First-principles data

Formula & Space group & Theory & Result \\
\hline
W4Ta3ReSn4 & Amm2, #38 & r2SCAN+rVV10 & unit cell volume 461.1 Å³; number of atoms in the cell 24 \\
TcOF5 & Pna21 & r2SCAN+rVV10 & unit cell volume 361.5 Å³; number of formula units Z 4; volume per atom 12.91 Å³ \\
Ca3Ni3Pt2O12 & C2/m, #12 & r²SCAN & unit cell volume (40 atoms) 512.4 Å³; volume per atom 12.81 Å³ \\
ScRhO3 & R3c & r²SCAN & unit cell volume (hexagonal axes, Z = 6) 332.4 Å³; volume per atom 11.08 Å³ \\
hexagonal Na3Sb & - & SevenNet-l3i5 (machine-learned potential) & unit cell volume (8 atoms) 239.3 Å³ \\
Nb4SiTe2S2 & I4/mmm, #139 & r2SCAN+rVV10 & unit cell volume 729.7 Å³; number of formula units Z 4 \\
MnAs2O6 & P-31m & r2SCAN+U & unit cell volume (9 atoms) 94.41 Å³ \\
CuPt-ordered InGaAs2 & R3m, #160 & PBEsol & unit cell volume (hexagonal axes, 12 atoms) 305.4 Å³; volume per atom 25.45 Å³ \\
Y2IrGe & P21/m, #11 & r²SCAN & unit cell volume 179.4 Å³; number of atoms in the cell 8 \\
BaMg2AgSi & I4mm, #107 & optPBE-vdW & unit cell volume 255.0 Å³; number of atoms in the cell 10 \\
tetragonal SrZrO3 & I4/mcm & rigid-ion Morse (force field) & unit cell volume (Z = 4) 282.4 Å³ \\
AlIn3N4 & Pm-3m, #221 & r²SCAN & unit cell volume (8 atoms) 94.06 Å³ \\